{"formula": "Sr2CuSb", "sg": "Fm-3m", "case": "constrained to the Sr2AuSb lattice", "xc": "PET-OMat-S (machine-learned potential)", "shear modulus (VRH average) [GPa]": 18.19, "modulus of elasticity (Hill average) [GPa]": 45.61, "single-crystal elastic constant C11 [GPa]": 62.86, "single-crystal elastic constant C12 [GPa]": 14.92, "single-crystal elastic constant C44 [GPa]": 15.10, "Poisson's ratio (Voigt–Reuss–Hill average)": 0.254}
{"formula": "Sc2AsP", "sg": "P4/mmm", "xc": "r2SCAN", "mean Bader charge on scandium atoms [e]": 1.69, "mean Bader charge on arsenic atoms [e]": -1.65, "mean Bader charge on phosphorus atoms [e]": -1.74}
{"formula": "Na2CuCoF6", "sg": "P2_1/c", "xc": "r²SCAN+U", "electron effective mass along a direction 10° from [001] [m₀]": 6.2, "electron effective mass me* along the b direction [m₀]": 6.5, "CB effective mass me* at 10° from the a* direction [m₀]": 11}
{"formula": "Y2Ni2Zn15", "sg": "R-3m", "xc": "r2SCAN", "mean Bader charge on yttrium atoms [e]": 1.65, "mean Bader charge on nickel atoms [e]": -0.34, "mean Bader charge on zinc atoms [e]": -0.18}
{"formula": "Sc4IrZn2Al", "sg": "R-3m", "xc": "r2SCAN", "L*": 77, "CIELAB a*": -1, "colour coordinate b*": 7, "colour coordinate C* (CIELAB)": 7}
{"formula": "chalcopyrite silver aluminum selenide", "case": "tantalum substituting for silver (Ta_Ag), on 1 of 10 sublattice sites", "xc": "LDA", "remark": "doubtful: the moment doesn't fit the electron count, so bands are partly filled on this k-mesh", "total spin moment per cell [μB]": 3.877, "largest single-site spin moment (m_max) [μB]": 1.795}
{"formula": "In5N2As2Sb", "sg": "Cm", "xc": "r2SCAN", "volume [Å^3/atom]": 23}
{"formula": "geikielite (magnesium titanate)", "xc": "HSE06+BSE", "electron–hole binding energy of the lowest direct excitonic state [eV]": 0.931, "photon energy of the first optically allowed exciton resonance [eV]": 4.454, "n_BSE(589 nm)": 2.221, "measured": "refractive index = 2.19 (geikielite (hexagonal), mean index)"}
{"formula": "Ca2Pt2Al3Sn", "sg": "Cm", "xc": "r2SCAN", "Pt 5d orbital occupancy per atom": 9.1, "normalized first moment of the occupied Pt 5d projected density of states about EF [eV]": -4.00, "Al 3p orbital occupancy per atom": 2.4, "normalized first moment of the occupied Al 3p projected density of states about EF [eV]": -3.07, "Sn 5s orbital occupancy per atom": 1.5, "normalized first moment of the occupied Sn 5s projected density of states about EF [eV]": -7.65}
{"formula": "Sr2FeTaO6", "sg": "P21/c", "xc": "r²SCAN+U", "ρ_calc [g/cm³]": 6.73, "formation energy ΔEcp relative to the most competing phases [meV/atom]": -48}
{"formula": "SnSSe", "sg": "R3m", "case": "neutral Se interstitial, 24-atom cell, from the pure elements", "xc": "r²SCAN+D3(BJ)-ATM", "remark": "doubtful: it includes the strain energy of another functional's geometry", "E_f [eV]": 1.7}
{"formula": "La2MgNiO6", "sg": "R-3", "case": "magnesium-on-nickel antisite defect (Mg_Ni), Δμ at the growth limit of lowest defect ΔHf", "xc": "r²SCAN with HSE06 band edges", "remark": "further charges may be stable", "ΔEf(q = 0) with the Fermi energy at the VBM [eV]": 3.31, "ΔEf(q = -1) with the Fermi energy at the VBM [eV]": 3.64, "ΔEf(q = -2) with the Fermi energy at the VBM [eV]": 4.66}
{"formula": "Cs3Na2I3Br2", "sg": "I4/mmm", "xc": "r²SCAN shifted to the HSE06 gap with spin–orbit coupling", "direct absorption onset at α = 1 μm⁻¹ [eV]": 4.61, "calculated blueshift of the absorption onset from the bandgap [eV]": 0.27, "direct absorption onset at α = 10 μm⁻¹ [eV]": 5.46, "α_direct at λ = 589 nm [per μm]": 0.00, "ideal solar cell efficiency for a 0.5 μm thick absorber with direct absorption only [%]": 0.0}
{"formula": "thortveitite-type magnesium pyrophosphate", "case": "p-type conduction", "xc": "HSE06 with spin–orbit coupling", "Seebeck coefficient S at T = 900 K and doping concentration 1e+18 cm⁻³ [μV K⁻¹]": 799, "Seebeck coefficient S at T = 900 K and doping concentration 1e+19 cm⁻³ [μV K⁻¹]": 601, "Seebeck coefficient S at T = 900 K and doping concentration 1e+20 cm⁻³ [μV K⁻¹]": 404, "Seebeck coefficient S at T = 900 K and doping concentration 1e+21 cm⁻³ [μV K⁻¹]": 215}
{"formula": "FeNi6Zn2", "sg": "P-62m", "xc": "r2SCAN", "volume-normalised absorption cross-section of a small spherical particle in water over 400–700 nm [μm²/μm³]": 16, "volume-normalised absorption cross-section of a small spherical particle in water over 700–1350 nm [μm²/μm³]": 4.3}
{"formula": "AgCu2F6", "sg": "C2/m", "xc": "r2SCAN", "single-crystal elastic constant C44 [GPa]": 21.1, "single-crystal elastic constant C55 [GPa]": 22.4, "single-crystal elastic constant C66 [GPa]": 18.8, "single-crystal elastic constant C15 [GPa]": 5.5, "single-crystal elastic constant C25 [GPa]": 10.9, "single-crystal elastic constant C35 [GPa]": 6.6}